DFT results

r2SCAN predicts that Pd4SiGe (space group P-6m2) has a unit cell volume of 87.15 Å³ and a number of atoms in the cell of 6.
revTPSS gives tetragonal Al₄NbRu₅ (space group P4/mmm) a volume of the unit cell of 138.1 Å³, a number of atoms in the cell of 10 and a volume per atom of 13.81 Å³.
PET-MAD-S 1.6 (machine-learned potential) gives tetragonal AsBaCdH (space group P4/nmm) a cell volume V of 186.6 Å³ and a number of formula units Z of 2.
r2SCAN+U gives tetragonal Ba₂MoO₄ (space group I4/mmm) a cell volume V of 448.8 Å³ and a number of formula units Z of 4.
r2SCAN+SOC predicts that monoclinic AgAu₂CuNi₄Pb₈ (space group C2/m) has a cell volume of 675.0 Å³ and a number of formula units Z of 2.
MACE-MPA-0 (machine-learned potential) predicts that Ti3Co3GeSi2 (space group P-62m) has a unit cell volume (Z = 1) of 119.5 Å³.
HSE06 predicts that tetragonal AuLa₃O₄ (space group P4/mmm) has a cell volume of 161.9 Å³ and a number of atoms in the cell of 8.
EAM (force field) gives AgZr (space group P-3m1) a unit-cell volume of 82.41 Å³ and a number of atoms in the cell of 4.